Simulation summary

Q: What does r²SCAN give for the La-Rh-Pd-Ga compound LaRhPdGa2 (space group No. 129)?
A: The formation energy per atom is -0.90 eV/atom.

Q: What does PBEsol give for the Ti-Mn-Al compound Ti9Mn9Al2 (space group No. 84)?
A: The formation energy per atom is -0.25 eV/atom.

Q: What does r²SCAN give for the Rh-Ag-Zn compound RhAgZn2 (space group No. 123)?
A: The formation energy per atom is -0.28 eV/atom.

Q: What does r²SCAN give for CuZnAs (space group F-43m)?
A: The formation energy per atom is -0.07 eV/atom.